[revPBE] MoBr3 (Pmmn) (remark: it relaxed far from the starting structure): spin moment of Mo = 1.69 μB